Simulation summary

Crystal; Symmetry; System; Theory; Remark; Result
monoclinic Ca₂O₆TaW; P2₁/c; at T = 600 K; r2SCAN+U; -; "lattice thermal conductivity κL in the a direction 3.2 W/m·K; phonon thermal conductivity along b 3.2 W/m·K; lattice part of the thermal conductivity along c 3.2 W/m·K"
paramontroseite VO2; Pnma; +2% biaxial strain in the (001) plane, other dimensions held; MACE-MPA-0 (machine-learned potential); doubtful: it relaxed to a cell whose proportions differ from the given one's by over 8%; lowest q = 0 optical phonon frequency ν_opt (minus sign if imaginary) 70.43 cm⁻¹
rhombohedral BaCaGaPd; R3m; -; TM; doubtful: it includes the strain energy of another functional's geometry; formation energy per atom -0.44 eV atom⁻¹
W3Pt; Pm-3n; +2% biaxial strain in the (001) plane, other dimensions held; HSE; -; calculated band gap 0.00 eV
monoclinic Li₃Mn₂S₆U; C2/m; -; r2SCAN shifted to the HSE06 gap; -; "calculated absorption onset energy minus bandgap 0.14 eV; absorption threshold for vertical transitions at α = 10 μm⁻¹ 2.33 eV; coefficient of direct absorption for 589 nm light 0.00 per μm; limiting efficiency of a 0.5-micrometre-thick solar cell based on the direct absorption spectrum 17.8 %"
tetragonal AlBa₂In₃Zn₄; P-4m2; -; r²SCAN; -; "average Bader charge of Ba 1.22 e; average Bader charge of Zn -0.41 e; average Bader charge of In -0.34 e; average Bader charge of Al 0.21 e"
CdZn3Hg2S5Se; Cm; +3.6% biaxial strain in the (001) plane, other dimensions held; PET-MAD-S 1.6+D3(BJ) (machine-learned potential); -; "elastic strain energy 25.66 meV per atom; mean in-plane stress σ∥ (positive = tensile) 4.659 GPa"
SrPt5; P6/mmm; -; r²SCAN; -; "average Bader charge of Sr 1.48 e; average Bader charge of Pt -0.30 e"
NaC2N3; P21/c; -; r²SCAN; -; bandgap (r2SCAN, SOC not included) 3.93 eV
tetragonal BLi₂O₄Pr(301); I-42m; -; r²SCAN; -; surface formation energy 0.97 J/m²
collinsite (Ca₂Mg(PO₄)₂·2H₂O); -; valence-band holes; r2SCAN with spin–orbit coupling; -; "Seebeck coefficient S at T = 300 K and doping concentration 1e+18 cm⁻³ 656 μV K⁻¹; Seebeck coefficient S at T = 300 K and doping concentration 1e+19 cm⁻³ 458 μV K⁻¹; Seebeck coefficient S at T = 300 K and doping concentration 1e+20 cm⁻³ 265 μV K⁻¹; Seebeck coefficient S at T = 300 K and doping concentration 1e+21 cm⁻³ 100 μV K⁻¹"
monoclinic Ac₂CeCs₃Te₆; C2/m; -; r2SCAN+rVV10; -; μ_Ce 1.05 μ_B
orthorhombic C₃Ge₂; Imma; -; GGA-PBEsol; -; formation energy per atom 0.83 eV atom⁻¹
orthorhombic Cu₉RhSn₂; Immm; -; HSE; -; "density of electronic states g(E) within roughly 0.4 eV on either side of the Fermi level 0.314 states/eV per atom; energy relative to the composition-weighted average of Cu₃Sn and Cu₃Rh in their I4/mmm forms -5.697 meV per atom"
monoclinic CoLa₈Pt₂Ru; P2/m; -; r²SCAN; -; "5d-projected local density of states at the Fermi level per eV per lanthanum atom 0.84; 4f-projected local density of states at the Fermi level per eV per lanthanum atom 0.078; 3d-projected local density of states at the Fermi level per eV per cobalt atom 0.21; 4d-projected local density of states at the Fermi level per eV per ruthenium atom 0.13; 5d-projected local density of states at the Fermi level per eV per platinum atom 0.080"
Au(110) [Fm-3m]/BaB₂O₄(11-20) [R3c] junction; -; -; r2SCAN+rVV10; this method failed a lab check: work of separation; work of separation (WoS) 0.735 J/m²